First-principles data

LaAl3(BO3)4 (R32)
functional: r2SCAN shifted to the HSE06 gap
ordinary index n_o at 589 nm (E ⊥ c): 1.75
refractive index along the c axis at 589 nm: 1.69

Al11O15N (P1), (001) surface plane
functional: r2SCAN+rVV10
remark: may be polar
specific surface energy: 1.93 J m-2